Simulation summary

r²SCAN gives Li2SrGeO4 [I-42m] a modulus of rigidity of 51 GPa and a modulus of elasticity of 129 GPa.